We ran r2SCAN on MgPdPt4Sb (space group P4/mmm) and found that its energy above hull is 18 meV/atom, its cohesive energy is 4.97 eV/atom, its states at Fermi level is 0.33 per eV per atom, its unenhanced Sommerfeld coefficient is 5.39 mJ/(mol K²), its density is 14.5 g/cm³ and its formation energy with spin-orbit coupling is -0.490 eV/atom.